Computed values

Q: What does GW (G0W0@r2SCAN) give for Cd5ZnSSe5 (P3m1) (-3% biaxial strain in the (0001) plane, other dimensions held)?
A: The calculated band gap is 1.63 eV.